DFT results

Ti6MoSb2 [P-62m] | DFT (r2SCAN) | modulus of rigidity (G) 38.0 GPa | modulus of elasticity 103 GPa | negative ratio of transverse to axial strain 0.36 | crystallographic density Dx 6.37 g cm⁻³ | B 121 GPa | Ranganathan–Ostoja-Starzewski anisotropy index 1.7
FeInF₆ [No. 163] | r²SCAN+U | modulus of rigidity (G) 31.9 GPa | modulus of elasticity 77.4 GPa | negative ratio of transverse to axial strain 0.21 | crystallographic density Dx 4.51 g cm⁻³ | B 41.7 GPa | Ranganathan–Ostoja-Starzewski anisotropy index 1.7
MgNiCuZn [No. 216] | DFT (r2SCAN) | modulus of rigidity (G) 39.5 GPa | modulus of elasticity 106 GPa | negative ratio of transverse to axial strain 0.35 | crystallographic density Dx 6.79 g cm⁻³ | B 116 GPa | Ranganathan–Ostoja-Starzewski anisotropy index 7.6
LiVO(PO4) [P-1] | r²SCAN+U | modulus of rigidity (G) 52.3 GPa | modulus of elasticity 132 GPa | negative ratio of transverse to axial strain 0.26 | crystallographic density Dx 3.31 g cm⁻³ | B 87.3 GPa | Ranganathan–Ostoja-Starzewski anisotropy index 0.96
Ti₂AgIn₃ [No. 123] | DFT (r2SCAN) | modulus of rigidity (G) 45.5 GPa | modulus of elasticity 117 GPa | negative ratio of transverse to axial strain 0.28 | crystallographic density Dx 7.87 g cm⁻³ | B 88.1 GPa
Y₂ZrO₅ [No. 62] | DFT (r2SCAN) | modulus of rigidity (G) 64 GPa | modulus of elasticity 165 GPa
C₃H₉N₉O₂ [No. 4] | r²SCAN+rVV10 | modulus of rigidity (G) 7.0 GPa | modulus of elasticity 18.9 GPa | negative ratio of transverse to axial strain 0.35 | crystallographic density Dx 1.71 g cm⁻³ | B 17.6 GPa | Ranganathan–Ostoja-Starzewski anisotropy index 6.5
P₂Se [No. 8] | r²SCAN+rVV10 | modulus of rigidity (G) 11.3 GPa | modulus of elasticity 28.8 GPa | negative ratio of transverse to axial strain 0.27 | crystallographic density Dx 3.12 g cm⁻³ | B 14.3 GPa | Ranganathan–Ostoja-Starzewski anisotropy index 7.4
Y₁₅Ge₃₂ [No. 150] | DFT (r2SCAN) | modulus of rigidity (G) 46 GPa | modulus of elasticity 114 GPa
ordered LaGe₀.₅Si₀.₅ [No. 12] | DFT (r2SCAN) | modulus of rigidity (G) 40.2 GPa | modulus of elasticity 100 GPa | negative ratio of transverse to axial strain 0.25 | crystallographic density Dx 5.96 g cm⁻³ | B 64.1 GPa | Ranganathan–Ostoja-Starzewski anisotropy index 0.82
Y₅Rh₂In₄ [No. 55] | DFT (r2SCAN) | modulus of rigidity (G) 39.3 GPa | modulus of elasticity 100 GPa | negative ratio of transverse to axial strain 0.27 | crystallographic density Dx 6.97 g cm⁻³ | B 73.8 GPa | Ranganathan–Ostoja-Starzewski anisotropy index 0.21
BaCa₂O₃ [No. 164] | DFT (r2SCAN) | modulus of rigidity (G) 58 GPa | modulus of elasticity 146 GPa